r2SCAN+rVV10 predicts that CH4LiN3 (space group P21/c) has a C44 of 27.5 GPa, a C55 of 18.0 GPa, a C66 of 21.5 GPa, a C15 of -0.9 GPa, a C25 of 3.3 GPa and a C35 of -7.5 GPa.
r²SCAN predicts that the (001) facet of ferropseudobrookite (iron dititanate) (5.0 Å thick layer) has a maximum local spin moment of 3.504 μ_B.
GGA-PBEsol predicts that Mg2Cd4S3Se3 (space group Cm) has a compression modulus of 72 GPa.
PET-OMat-S+D3(BJ) (machine-learned potential) predicts that BeHg2Te3 (space group Cmc21) has a lowest ω_opt(Γ) (< 0 if imaginary) of 24.07 cm⁻¹, a Tr(κ_L)/3 at room temperature of 0.941 W/(m K) and an average κ_L at room temperature (isotopically pure) of 0.945 W/(m K).
r²SCAN predicts that MgTiPd6 (space group P4/mmm) has an ε_2^inter(3 eV) of 16 and an ε_2^inter(5 eV) of 5.4.
r²SCAN gives the Al–N complex (AlSi–NSi) in diamond cubic silicon (space group Fd-3m) a transition level ε(0/-) measured from the VBM of 0.73 eV.
r²SCAN gives AsN2U2 (space group P-3m1) an ω_p of 1.24 eV, a root mean square (RMS) electron velocity on the Fermi surface of 1.63 ×10⁵ m/s, a ρ_0 × λ of 55.1 ×10⁻¹⁶ Ω m², a minimum plasma frequency of 1.23 eV, a maximum plasma frequency of 1.25 eV and a ρλ product along the best axis of 53.7 ×10⁻¹⁶ Ω m².
r²SCAN gives V3Al (space group Pm-3n) a density of 5.26 g cm⁻³, an energy relative to competing phases of 96 meV atom⁻¹, an energy of cohesion of 4.58 eV per atom and a DOS(E_F) of 0.90 per eV per atom.
optB88-vdW gives AgBaGa3 (space group I4mm) (+2.4% biaxial strain parallel to (001)) (remark: doubtful) a density of states within about 0.2 eV of the Fermi energy of 0.483 states/eV per atom and an energy relative to the unstrained structure of 5.347 meV atom⁻¹.
r2SCAN+rVV10 predicts that Ba2S8Zr3 (space group C2/m) has a V/N of 27 A^3/atom.
r²SCAN predicts that B2Ba2ClHoO6 (space group P21/m) has a Raman shift of the strongest line of 336 cm⁻¹ and an average electronic dielectric constant of 3.12.
PET-OMAD-S (machine-learned potential) gives Ge3Sc5 (space group P63/mcm) (uniaxial [1-100] strain of +0.8%) a V/N of 20 A^3/atom.
r²SCAN predicts that Y2Au4Al3 (space group Cmce) has an ε_2^inter(0.5 eV) of 100, an ε_2^inter(0.75 eV) of 75, an ε_2^inter(1 eV) of 56, an ε_2^inter(1.25 eV) of 42, an ε_2^inter(1.5 eV) of 28 and an ε_2^inter(2 eV) of 15.
r²SCAN gives ordered Hf0.5Ti0.5Rh (space group P4/mmm) an ω_p of 5.68 eV, a root mean square (RMS) electron velocity on the Fermi surface of 4.10 ×10⁵ m/s, a ρ_0 × λ of 6.89 ×10⁻¹⁶ Ω m², a minimum plasma frequency of 5.10 eV, a maximum plasma frequency of 6.70 eV and a ρλ product along the best axis of 5.10 ×10⁻¹⁶ Ω m².
r²SCAN gives W on Mo's site next to interstitial H in 2H-MoS2 (space group P63/mmc) a transition level ε(+/0) measured from the VBM of 0.65 eV and a transition level ε(0/-) measured from the VBM of 0.86 eV.
r²SCAN predicts that Pb3Zn3V2TeO14 (space group P321) has a Pugh ratio (K/G) of 2.73, a speed of longitudinal sound waves of 3.90 km s⁻¹, a v_t of 1.94 km s⁻¹, an average sound speed v_avg of 2.17 km s⁻¹, a characteristic Debye temperature Θ of 265 K and an amorphous limit of the lattice thermal conductivity of 0.73 W/(m K).
r2SCAN+U gives AuCoO2 (space group P63/mmc) (calculated at 600 K) a lattice contribution to the thermal conductivity parallel to a of 36 W/(m K), a κ_ph ∥ b of 36 W/(m K) and a c-axis lattice thermal conductivity of 18 W/(m K).
BLYP gives B3N2P (space group Imm2) (+3.6% biaxial strain parallel to (100)) an energy relative to the unstrained structure of 40.07 meV atom⁻¹ and an average in-plane stress (σ_xx + σ_yy)/2 (tensile > 0) of 20.42 GPa.
r2SCAN+rVV10 gives C20H24Cl4N6Zn2 (space group P-1) an electron effective mass of 5.70 m_e.
r²SCAN gives Al3B5PSb7 (space group Pmm2) (uniaxial [100] strain of -0.8%) a maximum first-shell bond length around phosphorus of 2.031 Å and an average transverse strain of 0.164 %.
GGA-PBEsol gives Zr2InB2 (space group Cmmm) a V/N of 15 A^3/atom.
HSE06 predicts that BiDySe4Tl2 (space group P2/m) (remark: 4f levels left out) has a calculated band gap of 0.9 eV.
r2SCAN+rVV10 gives RbS4SrV (space group P21/m) a Pugh ratio (K/G) of 2.43, a speed of longitudinal sound waves of 3.24 km s⁻¹, a v_t of 1.67 km s⁻¹, an average sound speed v_avg of 1.87 km s⁻¹, a characteristic Debye temperature Θ of 185 K and an amorphous limit of the lattice thermal conductivity of 0.41 W/(m K).
r²SCAN predicts that Au3Ti2 (space group Cmcm) has a V/N of 17 A^3/atom.